Calculations on LaFeRhGe2 [I-4m2] with DFT (r2SCAN) yield an E above hull of 60 meV/atom, a cohesive energy (E_coh) of 5.04 eV/atom, a N(E_F) of 0.44 per eV per atom, a bare Sommerfeld coefficient of 5.25 mJ/(mol K²) and a crystal density of 7.91 g/cc.
Calculations on SrIr3Ge7 [R-3c] with DFT (r2SCAN) yield an E above hull of 5 meV/atom, a cohesive energy (E_coh) of 4.98 eV/atom, a N(E_F) of 0.29 per eV per atom, a bare Sommerfeld coefficient of 7.4 mJ/(mol K²), a crystal density of 10.25 g/cc and a ΔH_f (incl. SOC) of -0.392 eV/atom.